Calculated properties

With DFT (r2SCAN), we obtain for AlBaMgZn2 (I4mm) a plasma frequency ω_p of 4.79 eV, an rms electron group velocity at E_F of 6.12 ×10⁵ m/s, a ρλ of 14.3 ×10⁻¹⁶ Ω m², a smallest principal plasma frequency of 4.47 eV, a largest intraband plasma frequency of 4.94 eV and a figure of merit ρλ along the optimal transport axis of 13.0 ×10⁻¹⁶ Ω m².
Calculations on Al3O7P (R3m) with DFT (r2SCAN) yield a cell volume per atom of 10.1 Å³/atom.
Calculations on Fe3GaNi6 (P21/m) with DFT (r2SCAN) yield a Fe 3d orbital occupancy per atom of 6.6, an occupied Fe 3d band center relative to the Fermi level of -3.22 eV, a Ni 3d orbital occupancy per atom of 8.8, an occupied Ni 3d band center relative to the Fermi level of -2.30 eV, a Ga 4s orbital occupancy per atom of 1.2 and an occupied Ga 4s band center relative to the Fermi level of -7.63 eV.
With r2SCAN+rVV10, we obtain for a cubic InP(100)/tetragonal Hg2GeSe4(001) stack a separation work of 1.09 J/m2, a shortest interfacial contact distance of 2.41 Å and an interfacial dipole shift of 0.354 eV.